monoclinic HfO2, complex formed by a La dopant on a Hf site and a Lu dopant on a Hf site by HSE06 hybrid DFT (remark: the host may rearrange around La_Hf–Lu_Hf(0)) => net spin moment (charge 0) 0 μB
α-quartz SiO2 in P3_221, complex formed by an Al dopant on a Si site and a Cu interstitial by HSE06 hybrid DFT (remark: the host may rearrange around Al_Si–Cu_i(-2)) => net spin moment (charge -2) 0 μB